Calculated properties

At the PET-OMat-S (machine-learned potential) level, LiCu3ZrTe4 in P-43m ([001]–[110] shear strain: +3.6%) shows a ΔE vs. the undeformed cell of 1.258 meV per atom and a shearing stress of 0.475 GPa.

At the GFN1-xTB (tight binding) level, SiC in Imm2 ((100)-plane biaxial strain: -1.6%) shows a ΔE vs. the undeformed cell of 8.765 meV per atom and an average of the two in-plane principal stresses (tension taken as positive) of -7.703 GPa.

At the SCAN+rVV10 level, AlN (-1% [0001] uniaxial strain) shows a ΔE vs. the undeformed cell of 1.200 meV per atom and an axial stress under uniaxial loading (tensile positive) of -3.405 GPa.

At the r2SCAN level, CdHgS2 in R3m (+1.5% biaxial strain in (10-10), no Poisson relaxation) shows a ΔE vs. the undeformed cell of 4.626 meV per atom and an average of the two in-plane principal stresses (tension taken as positive) of 1.866 GPa.